Lu2UO6 [Immm] by r2SCAN, harmonic, at constant volume => molar heat capacity at constant volume at 298 K (harmonic, r²SCAN) 177.3 J/(mol K)
CoAlSi [F-43m] by r2SCAN, harmonic, at constant volume => molar heat capacity at constant volume at 298 K (harmonic, r²SCAN) 65.7 J/(mol K)
N2SrZn2 [P-3m1, No. 164] by r2SCAN, harmonic, at constant volume => molar heat capacity at constant volume at 298 K (harmonic, r²SCAN) 106.5 J/(mol K)
BaS8 [C2, No. 5], element: Ba by r2SCAN, harmonic, at constant volume => molar heat capacity at constant volume at 298 K (harmonic, r²SCAN) 199.8 J/(mol K)
silicon ditelluride (SiTe2) [P21/c, No. 14] by r2SCAN, harmonic, at constant volume => molar heat capacity at constant volume at 298 K (harmonic, r²SCAN) 69.0 J/(mol K)
Sc5WRu6 [Cmmm] by r2SCAN, harmonic, at constant volume => molar heat capacity at constant volume at 298 K (harmonic, r²SCAN) 277 J/(mol K)
Sc3ZnO [Pm-3m] by r2SCAN, harmonic, at constant volume => molar heat capacity at constant volume at 298 K (harmonic, r²SCAN) 109.0 J/(mol K)
GeTeZr2 [P63/mmc, No. 194] by r2SCAN, harmonic, at constant volume => molar heat capacity at constant volume at 298 K (harmonic, r²SCAN) 94.4 J/(mol K)